Calculated properties

compound; space group; system; functional; result; lab value
In2S3; Fddd; temperature: 300, carriers: electrons, doping: 19; AMSET, without screening, in r²SCAN with spin-orbit coupling; "n-type carrier mobility at room temperature computed with AMSET 22 cm²/Vs; n-type Seebeck coefficient S (10¹⁹ cm⁻³, 300 K, AMSET) -309 μV/K; peak n-type thermoelectric power factor S²σ at room temperature from AMSET 5.0 μW/(cm K²)"; In2S3 (β, I41/amd): electron mobility = 17.6 cm²/(V s) (298 K, n-type, highest reported value)
CdMgTe4Zn2; I-42m, #121; -; AMSET (r²SCAN's bands fitted to HSE06's, with spin-orbit coupling); "n-type carrier mobility at room temperature computed with AMSET 411 cm²/Vs; peak n-type thermoelectric power factor S²σ at room temperature from AMSET 6.5 μW/(cm K²); n-type Seebeck coefficient S (10¹⁹ cm⁻³, 300 K, AMSET) -99 μV/K; zT_max (n-type, 300 K, assumed κ_lat) 0.16; AMSET electron mobility along the second-best axis at room temperature 411 cm²/Vs; intrinsic electron–polar-phonon scattering rate at room temperature 28.9 per ps"; -